Calculated properties

crystal  symmetry  system  method  result
GeSi64  No. 215  -  DFT (r2SCAN)  electrons per atom (filled shells, Ge 4s) 1.6; band centre from the Fermi level (filled shells, Ge 4s) -8.44 eV; electrons per atom (filled shells, Ge 4p) 2.2; band centre from the Fermi level (filled shells, Ge 4p) -7.43 eV; electrons per atom (filled shells, Si 3p) 2.8; band centre from the Fermi level (filled shells, Si 3p) -4.70 eV
iron(III) tellurate  No. 136  for T = 300 K  r2SCAN+U  lattice thermal conductivity (a) 18 W/(m K); lattice thermal conductivity (b) 18 W/(m K); lattice thermal conductivity (c) 20 W/(m K)